Ba2SrI6 in P-62m / r2SCAN+rVV10 / highest phonon frequency: 140 cm-1 / highest longitudinal phonon frequency at gamma: 140 cm-1 / mean phonon frequency: 73 cm-1 / Debye temperature of the mean phonon frequency: 141 K / widest phonon gap: 0 cm-1 / zero point energy: 13.6 meV/atom
InGaAlSb3 in Imm2 / r2SCAN+rVV10 / highest phonon frequency: 329 cm-1 / highest longitudinal phonon frequency at gamma: 329 cm-1 / mean phonon frequency: 154 cm-1 / Debye temperature of the mean phonon frequency: 295 K / widest phonon gap: 61 cm-1 / zero point energy: 28.6 meV/atom